DFT results

| compound | space group | system | theory | E_f(H_i⁺, E_F = E_VBM) [eV] |
|---|---|---|---|---|
| Ca₆Sn₂O | Fm3̄m | H in an interstitial position (Hᵢ) | r²SCAN, against HSE06's band edges | -0.70 |